Simulation summary

[PET-OMAD-S (machine-learned potential)] B5N4Sb in I-4: entropy S at T = 298.15 K = 78.17 J/(mol K)
[PET-OMAD-S (machine-learned potential)] Al2AsSb in P3m1: entropy S at T = 298.15 K = 125.20 J/(mol K)
[PET-OMAD-S (machine-learned potential)] Rb2HgSnTe4 in I-42m: entropy S at T = 298.15 K = 416.16 J/(mol K)
[r²SCAN] Cu3Al in P63/mmc: entropy S at T = 298.15 K = 119.60 J/(mol K)
[PET-OMAD-S (machine-learned potential)] CaGa2As2 in R-3m: entropy S at T = 298.15 K = 176.00 J/(mol K)
[PET-OMAD-S (machine-learned potential)] RuIr in P4/mmm: entropy S at T = 298.15 K = 62.98 J/(mol K)
[GGA-PBEsol] Tl2Se5 in I4/m: entropy S at T = 298.15 K = 324.38 J/(mol K)
[r²SCAN] GaAl4N5 in I4/m: entropy S at T = 298.15 K = 115.3 J/(mol K)
[GGA-PBEsol] SrGa2P2 in P63/mmc: entropy S at T = 298.15 K = 154.60 J/(mol K)
[GGA-PBEsol] Si in Ia-3, at 2 GPa (remark: doubtful: the cell may not be fully relaxed): entropy S at T = 298.15 K = 22.15 J/(mol K); vs expt.: Si (Fd-3m) at ambient pressure: standard entropy = 18.7 J/(mol K) (298.2 K, heat capacity integration)
[PET-OMAD-S (machine-learned potential)] Ga2NAs in R3m: entropy S at T = 298.15 K = 106.84 J/(mol K)
[PET-OMAD-S (machine-learned potential)] GaAlP2 in P3m1: entropy S at T = 298.15 K = 98.52 J/(mol K)
[r²SCAN] hexagonal WSi2 in P6222: entropy S at T = 298.15 K = 66.24 J/(mol K); vs expt.: WSi2 (I4/mmm): standard entropy = 63 J/(mol K) (single crystal)
[r²SCAN] WRh in P4/mmm: entropy S at T = 298.15 K = 67.30 J/(mol K)
[GGA-PBEsol] SnAs in P63/mmc: entropy S at T = 298.15 K = 85.78 J/(mol K)
[r²SCAN] CaLaPTe in R3m: entropy S at T = 298.15 K = 146.64 J/(mol K)